DFT results

Compound & Space group & Method & Result \\
\hline
K2PS5 & P-1 & r2SCAN+rVV10 shifted to the HSE06 gap & refractive index extrapolated to infinite wavelength 2.07; ion-clamped dielectric constant 4.28; optical constant n at 589 nm 2.16; double refraction at long wavelengths 0.249; double refraction for 589 nm light 0.298; Abbe coefficient 15 \\
cubic U$_{3}$PbK$_{4}$O$_{12}$ & Im$\bar{3}$m, #229 & r2SCAN shifted to the HSE06 gap + SOC & refractive index extrapolated to infinite wavelength 2.04; ion-clamped dielectric constant 4.17; optical constant n at 589 nm 2.11; Abbe coefficient 19; direct absorption onset at α = 1 μm⁻¹ 3.53 eV; calculated E$_{onset}$ − E$_{g}$ 0.44 eV \\